First-principles data

formula & space group & case & method & remark & result \\
\hline
MgScCu4 & F-43m & uniaxial [111] strain of +1% & WC & - & electronic DOS in a window of about ±0.2 eV centered on the Fermi energy 0.530 states/eV per atom \\
MoVSe2Te2 & P3m1 & - & r²SCAN+rVV10 & - & electronic DOS in a window of about ±0.2 eV centered on the Fermi energy 0.138 states/eV per atom; spin polarisation in the vicinity of the Fermi level 34.94 %; largest local spin magnetic moment μ_spin 1.132 μB \\
SrPtF & R-3m & at the lattice parameters of BaPtF & DFT (r2SCAN) & - & electronic DOS in a window of about ±0.2 eV centered on the Fermi energy 0.379 states/eV per atom \\
ordered Mg0.8Zn0.2Te & R-3m & - & OFR2 & - & electronic DOS in a window of about ±0.2 eV centered on the Fermi energy 0.129 states/eV per atom \\
AuCd-type NbPt & - & [001]–[100] shear strain: +4.5% & mBEEF & - & electronic DOS in a window of about ±0.2 eV centered on the Fermi energy 0.842 states/eV per atom; Fermi velocity averaged over the Fermi surface 3.952 10⁵ m/s \\
Ta2Ti3Mn & R-3m & - & WC & - & electronic DOS in a window of about ±0.2 eV centered on the Fermi energy 0.857 states/eV per atom \\
TaSe2 & Cmce & 2D sheet, 1 ML & r²SCAN+D3(BJ) & - & electronic DOS in a window of about ±0.2 eV centered on the Fermi energy 0.781 states/eV per atom \\
Nb3Pd2 & I4/mmm & - & r²SCAN-L & - & electronic DOS in a window of about ±0.2 eV centered on the Fermi energy 0.777 states/eV per atom \\
VNi2Si2 & I4/mmm & - & optB86b-vdW & - & electronic DOS in a window of about ±0.2 eV centered on the Fermi energy 0.579 states/eV per atom; spin polarisation in the vicinity of the Fermi level -15.06 %; largest local spin magnetic moment μ_spin 0.777 μB \\
AgInSn & F-43m & at the lattice parameters of CuInSn & LAK & - & electronic DOS in a window of about ±0.2 eV centered on the Fermi energy 0.316 states/eV per atom; Fermi velocity averaged over the Fermi surface 12.22 10⁵ m/s \\
LaAu2Zn3 & P6/mmm & - & hybrid DFT (HSE06) & - & electronic DOS in a window of about ±0.2 eV centered on the Fermi energy 0.475 states/eV per atom \\
CsBiN & C2/m & (010) in-plane biaxial strain of -1% & DFT (r2SCAN) & - & electronic DOS in a window of about ±0.2 eV centered on the Fermi energy 0.532 states/eV per atom; strain energy 0.395 meV per atom; mean biaxial stress (tension positive) -0.189 GPa \\
MnAs2 & Pnnm & - & DFT (PBEsol) & - & electronic DOS in a window of about ±0.2 eV centered on the Fermi energy 0.379 states/eV per atom; spin polarisation in the vicinity of the Fermi level -96.53 %; largest local spin magnetic moment μ_spin 1.048 μB \\
Ru2RhCoAl4(11-20) surface & R3m & 6.2 Å thick film & WC & - & electronic DOS in a window of about ±0.2 eV centered on the Fermi energy 0.864 states/eV per atom \\
Ag2SnSb & R-3m & - & WC & - & electronic DOS in a window of about ±0.2 eV centered on the Fermi energy 0.377 states/eV per atom; Fermi velocity averaged over the Fermi surface 10.39 10⁵ m/s \\
CoSe & - & sheet, two layers, parallel, Se over Se & r²SCAN+rVV10 & - & electronic DOS in a window of about ±0.2 eV centered on the Fermi energy 0.858 states/eV per atom; interlayer binding energy E_b of the two sheets 0.312 J/m2 \\
Ru7Co & Fm-3m & (001) in-plane biaxial strain of +1.6% & DFT (PBEsol) & - & electronic DOS in a window of about ±0.2 eV centered on the Fermi energy 1.086 states/eV per atom; strain energy 11.27 meV per atom; mean biaxial stress (tension positive) 8.309 GPa \\
Ag2Te2Se(100) surface & C2/m & 3.5 Å thick film & hybrid DFT (HSE06) & - & electronic DOS in a window of about ±0.2 eV centered on the Fermi energy 0.419 states/eV per atom \\
AlTe & Fm-3m & - & DFT (r2SCAN) & - & electronic DOS in a window of about ±0.2 eV centered on the Fermi energy 0.433 states/eV per atom; Fermi velocity averaged over the Fermi surface 9.942 10⁵ m/s \\
Nb2Ni3Si & P63/mmc & (10-10) surface, 12.5 Å film & hybrid DFT (HSE06) & - & electronic DOS in a window of about ±0.2 eV centered on the Fermi energy 0.817 states/eV per atom \\
Ta4Mo2C3 & P3m1 & on the lattice of Ta4Cr2C3 & DFT (r2SCAN) & doubtful: the average over energy may be far from the value at the Fermi level itself, and can even change the other way & electronic DOS in a window of about ±0.2 eV centered on the Fermi energy 0.303 states/eV per atom \\
TiZnAl & P63/mmc & uniaxial [1-100] strain of +2% & DFT (r2SCAN) & doubtful & electronic DOS in a window of about ±0.2 eV centered on the Fermi energy 0.476 states/eV per atom \\
AlB2-type NbB2 & P6/mmm & +3.6% biaxial strain in (10-10), no Poisson relaxation & rSCAN & - & electronic DOS in a window of about ±0.2 eV centered on the Fermi energy 0.383 states/eV per atom; Fermi velocity averaged over the Fermi surface 7.648 10⁵ m/s \\
LaScNi2Ga2 & P-3m1 & - & DFT (r2SCAN) & - & electronic DOS in a window of about ±0.2 eV centered on the Fermi energy 0.835 states/eV per atom; intraband plasma frequency ω_p (isotropic average) 3.533 eV; ω_p (basal plane) 3.780 eV; Drude plasma frequency for light polarized along c 2.978 eV; direction-averaged ρλ 14.94 10⁻¹⁶ Ω m²; bulk resistivity × MFP, basal plane 14.22 10⁻¹⁶ Ω m² \\
Co2PtAl3 & P4/mmm & - & rev-vdW-DF2 & - & electronic DOS in a window of about ±0.2 eV centered on the Fermi energy 0.342 states/eV per atom; modulus of rigidity (Hill average) 95.44 GPa; Hill-averaged Young's modulus 244.9 GPa; elastic constant C11 351.6 GPa; elastic constant C12 76.87 GPa; elastic constant C13 149.2 GPa \\
ZrTi2V6 & C2/m & under 5 GPa pressure & DFT (PBEsol) & - & electronic DOS in a window of about ±0.2 eV centered on the Fermi energy 1.555 states/eV per atom \\
TaCo2 & Fd-3m & under 6 GPa pressure & DFT (PBEsol) & - & electronic DOS in a window of about ±0.2 eV centered on the Fermi energy 1.388 states/eV per atom; spin polarisation in the vicinity of the Fermi level -13.44 %; largest local spin magnetic moment μ_spin 0.274 μB \\
ordered Al0.25Ga0.75Y & P4/mmm & - & DFT (PBEsol) & - & electronic DOS in a window of about ±0.2 eV centered on the Fermi energy 0.390 states/eV per atom; modulus of rigidity (Hill average) 35.98 GPa; Hill-averaged Young's modulus 92.18 GPa; elastic constant C11 136.3 GPa; elastic constant C12 15.05 GPa; elastic constant C13 59.22 GPa \\
ZrScC4 & P6/mmm & - & DFT-LDA & - & electronic DOS in a window of about ±0.2 eV centered on the Fermi energy 0.274 states/eV per atom \\
GdCr2Ge2 & I4/mmm & - & DFT (PBEsol) & - & electronic DOS in a window of about ±0.2 eV centered on the Fermi energy 0.526 states/eV per atom; spin polarisation in the vicinity of the Fermi level -10.02 %; modulus of rigidity (Hill average) 35.78 GPa; Hill-averaged Young's modulus 96.57 GPa; largest local spin magnetic moment μ_spin 6.979 μB; ν_H 0.350 \\
Al4La & I4/mmm & - & vdW-DF-C09 & - & electronic DOS in a window of about ±0.2 eV centered on the Fermi energy 0.540 states/eV per atom \\
LaGa2 & P6/mmm & - & PBEsol+SOC & - & electronic DOS in a window of about ±0.2 eV centered on the Fermi energy 0.568 states/eV per atom; Fermi velocity averaged over the Fermi surface 4.532 10⁵ m/s \\